First-principles data

| Compound | Space group | observed | Functional | Result |
|---|---|---|---|---|
| monoclinic HfNbNiSi2 | C2/m | - | r²SCAN | E_hull 27 meV/atom; cohesive energy 6.18 eV/atom; total density of states (TDOS) at E_F 0.46 per eV per atom; Sommerfeld parameter γ from the bare DOS at E_F 5.45 mJ/(mol K²); mass density 8.67 g/cm3; DFT+SOC formation energy -0.821 eV/atom |
| tetragonal SrLaBi | I4/mmm | - | r2SCAN+rVV10 | E_hull 12 meV/atom; cohesive energy 3.85 eV/atom; total density of states (TDOS) at E_F 0.67 per eV per atom; Sommerfeld parameter γ from the bare DOS at E_F 4.71 mJ/(mol K²); mass density 6.68 g/cm3; DFT+SOC formation energy -0.923 eV/atom |
| cubic SrRh4Bi12 | Im-3 | - | r2SCAN+rVV10 | E_hull 0.0 meV/atom; cohesive energy 3.57 eV/atom; total density of states (TDOS) at E_F 0.45 per eV per atom; Sommerfeld parameter γ from the bare DOS at E_F 18.0 mJ/(mol K²); mass density 10.81 g/cm3; DFT+SOC formation energy -0.237 eV/atom |
| MgIn | Cm | - | r²SCAN | E_hull 49 meV/atom; cohesive energy 2.14 eV/atom; total density of states (TDOS) at E_F 0.40 per eV per atom; Sommerfeld parameter γ from the bare DOS at E_F 1.88 mJ/(mol K²); mass density 4.93 g/cm3 |
| orthorhombic Y3GeTe2 | Immm | - | r2SCAN+rVV10 | E_hull 15 meV/atom; cohesive energy 5.19 eV/atom; total density of states (TDOS) at E_F 0.32 per eV per atom; Sommerfeld parameter γ from the bare DOS at E_F 4.56 mJ/(mol K²); mass density 5.90 g/cm3; DFT+SOC formation energy -1.506 eV/atom |
| tetragonal PrAlGe | I41md | - | r²SCAN | E_hull 0.0 meV/atom; total density of states (TDOS) at E_F 0.06 per eV per atom; Sommerfeld parameter γ from the bare DOS at E_F 0.42 mJ/(mol K²); mass density 5.87 g/cm3 |
| hexagonal CaCu2In3 | P6/mmm | - | r²SCAN | E_hull 117 meV/atom; cohesive energy 3.05 eV/atom; total density of states (TDOS) at E_F 0.27 per eV per atom; Sommerfeld parameter γ from the bare DOS at E_F 3.84 mJ/(mol K²); mass density 6.70 g/cm3 |
| rhombohedral YCu9In2 | R-3m | - | r²SCAN | E_hull 16 meV/atom; cohesive energy 3.81 eV/atom; total density of states (TDOS) at E_F 0.40 per eV per atom; Sommerfeld parameter γ from the bare DOS at E_F 11.3 mJ/(mol K²); mass density 8.52 g/cm3 |
| rhombohedral Sr3Os2O9 | R-3m | - | r²SCAN | E_hull 0.0 meV/atom; cohesive energy 5.50 eV/atom; total density of states (TDOS) at E_F 0.42 per eV per atom; Sommerfeld parameter γ from the bare DOS at E_F 13.9 mJ/(mol K²); mass density 7.43 g/cm3; DFT+SOC formation energy -2.131 eV/atom |
| orthorhombic Sc4P3Se | Cmmm | - | r²SCAN | E_hull 8 meV/atom; cohesive energy 5.39 eV/atom; total density of states (TDOS) at E_F 0.22 per eV per atom; Sommerfeld parameter γ from the bare DOS at E_F 4.24 mJ/(mol K²); mass density 3.82 g/cm3 |
| tetragonal Y2MgBi | P4/mmm | - | r2SCAN+rVV10 | E_hull 80 meV/atom; cohesive energy 3.81 eV/atom; total density of states (TDOS) at E_F 0.15 per eV per atom; Sommerfeld parameter γ from the bare DOS at E_F 1.48 mJ/(mol K²); mass density 6.22 g/cm3; DFT+SOC formation energy -0.528 eV/atom |
| orthorhombic TlRhUSe3 | Cmcm | - | r2SCAN+rVV10 | E_hull 51 meV/atom; cohesive energy 4.64 eV/atom; total density of states (TDOS) at E_F 0.35 per eV per atom; Sommerfeld parameter γ from the bare DOS at E_F 4.92 mJ/(mol K²); mass density 8.81 g/cm3; DFT+SOC formation energy -0.909 eV/atom |
| BaMg2Ga4Al | R-3m | - | r²SCAN | E_hull 133 meV/atom; cohesive energy 2.77 eV/atom; total density of states (TDOS) at E_F 0.38 per eV per atom; Sommerfeld parameter γ from the bare DOS at E_F 7.20 mJ/(mol K²); mass density 4.51 g/cm3 |
| orthorhombic LaNi3In6 | Pmmn | - | r²SCAN | E_hull 13 meV/atom; cohesive energy 3.60 eV/atom; total density of states (TDOS) at E_F 0.42 per eV per atom; Sommerfeld parameter γ from the bare DOS at E_F 9.8 mJ/(mol K²); mass density 8.28 g/cm3 |
| tetragonal TiRh5In4 | P4/mmm | - | r²SCAN | E_hull 12 meV/atom; cohesive energy 4.75 eV/atom; total density of states (TDOS) at E_F 0.47 per eV per atom; Sommerfeld parameter γ from the bare DOS at E_F 11.1 mJ/(mol K²); mass density 10.51 g/cm3 |
| orthorhombic ordered Hf0.25Zr0.75Bi | Pmmn | - | r2SCAN+rVV10 | E_hull 60 meV/atom; cohesive energy 4.75 eV/atom; total density of states (TDOS) at E_F 0.55 per eV per atom; Sommerfeld parameter γ from the bare DOS at E_F 2.62 mJ/(mol K²); mass density 10.58 g/cm3; DFT+SOC formation energy -0.381 eV/atom |
| trigonal CaLaMg2Ge2 | P-3m1 | - | r²SCAN | E_hull 75 meV/atom; cohesive energy 3.48 eV/atom; total density of states (TDOS) at E_F 0.33 per eV per atom; Sommerfeld parameter γ from the bare DOS at E_F 4.68 mJ/(mol K²); mass density 4.34 g/cm3 |
| orthorhombic AuGaBi3 | Ima2 | - | r2SCAN+rVV10 | E_hull 133 meV/atom; cohesive energy 2.85 eV/atom; total density of states (TDOS) at E_F 0.29 per eV per atom; Sommerfeld parameter γ from the bare DOS at E_F 3.40 mJ/(mol K²); mass density 10.65 g/cm3; DFT+SOC formation energy 0.057 eV/atom |
| monoclinic Fe3Ni2Rh2 | C2/m | - | r²SCAN | E_hull 124 meV/atom; cohesive energy 4.95 eV/atom; total density of states (TDOS) at E_F 0.72 per eV per atom; Sommerfeld parameter γ from the bare DOS at E_F 11.97 mJ/(mol K²); mass density 9.41 g/cm3 |
| rhombohedral BaCa2Ag9 | R-3m | - | r²SCAN | E_hull 16 meV/atom; cohesive energy 2.89 eV/atom; total density of states (TDOS) at E_F 0.35 per eV per atom; Sommerfeld parameter γ from the bare DOS at E_F 9.8 mJ/(mol K²); mass density 7.38 g/cm3 |
| monoclinic CrMo2Se4S2 | Pc | - | r2SCAN+rVV10 | E_hull 93 meV/atom; cohesive energy 4.36 eV/atom; total density of states (TDOS) at E_F 0.20 per eV per atom; Sommerfeld parameter γ from the bare DOS at E_F 4.23 mJ/(mol K²); mass density 5.93 g/cm3 |
| orthorhombic CaLaCuGe3 | Fmmm | - | r²SCAN | E_hull 2 meV/atom; cohesive energy 4.30 eV/atom; total density of states (TDOS) at E_F 0.39 per eV per atom; Sommerfeld parameter γ from the bare DOS at E_F 5.58 mJ/(mol K²); mass density 5.78 g/cm3 |
| cubic YAg | Pm-3m | - | r²SCAN | E_hull 0.0 meV/atom; cohesive energy 3.82 eV/atom; total density of states (TDOS) at E_F 0.56 per eV per atom; Sommerfeld parameter γ from the bare DOS at E_F 2.64 mJ/(mol K²); mass density 6.86 g/cm3 |
| cubic silicon diarsenide (SiAs2) | - | SiAs2 (Pbam): density = 4.3 g/cm³ | r²SCAN | E_hull 146 meV/atom; cohesive energy 3.44 eV/atom; total density of states (TDOS) at E_F 0.15 per eV per atom; Sommerfeld parameter γ from the bare DOS at E_F 1.05 mJ/(mol K²); mass density 5.32 g/cm3 |
| monoclinic Na3YF7 | Cm | - | r²SCAN | E_hull 74 meV/atom; cohesive energy 4.42 eV/atom; total density of states (TDOS) at E_F 0.07 per eV per atom; Sommerfeld parameter γ from the bare DOS at E_F 1.6 mJ/(mol K²); mass density 3.22 g/cm3 |
| monoclinic Ti4Ta4Nb3 | C2/m | - | r²SCAN | E_hull 43 meV/atom; cohesive energy 6.31 eV/atom; total density of states (TDOS) at E_F 1.25 per eV per atom; Sommerfeld parameter γ from the bare DOS at E_F 32.5 mJ/(mol K²); mass density 10.17 g/cm3; DFT+SOC formation energy 0.036 eV/atom |
| trigonal Zr4CBi2N | P-3m1 | - | r²SCAN | E_hull 90 meV/atom; cohesive energy 5.88 eV/atom; total density of states (TDOS) at E_F 0.46 per eV per atom; Sommerfeld parameter γ from the bare DOS at E_F 8.72 mJ/(mol K²); mass density 9.07 g/cm3; DFT+SOC formation energy -0.898 eV/atom |
| monoclinic Ti5VN6 | C2/m | - | r²SCAN | E_hull 12 meV/atom; cohesive energy 6.57 eV/atom; total density of states (TDOS) at E_F 0.38 per eV per atom; Sommerfeld parameter γ from the bare DOS at E_F 10.9 mJ/(mol K²); mass density 5.50 g/cm3 |
| tetragonal Zr3Rh2Pd | P4/mmm | - | r²SCAN | E_hull 82 meV/atom; cohesive energy 6.07 eV/atom; total density of states (TDOS) at E_F 0.91 per eV per atom; Sommerfeld parameter γ from the bare DOS at E_F 12.90 mJ/(mol K²); mass density 9.02 g/cm3 |
| tetragonal LaCoIrSn2 | P4/nmm | - | r²SCAN | E_hull 148 meV/atom; cohesive energy 4.94 eV/atom; total density of states (TDOS) at E_F 0.51 per eV per atom; Sommerfeld parameter γ from the bare DOS at E_F 6.05 mJ/(mol K²); mass density 9.90 g/cm3; DFT+SOC formation energy -0.467 eV/atom |
| tetragonal ScMn2Ga5 | I4/mmm | - | r²SCAN | E_hull 6 meV/atom; cohesive energy 3.45 eV/atom; total density of states (TDOS) at E_F 0.30 per eV per atom; Sommerfeld parameter γ from the bare DOS at E_F 5.60 mJ/(mol K²); mass density 6.73 g/cm3 |
| CaCu5Ge2 | Immm | - | r²SCAN | E_hull 95 meV/atom; cohesive energy 3.83 eV/atom; total density of states (TDOS) at E_F 0.35 per eV per atom; Sommerfeld parameter γ from the bare DOS at E_F 6.72 mJ/(mol K²); mass density 6.79 g/cm3 |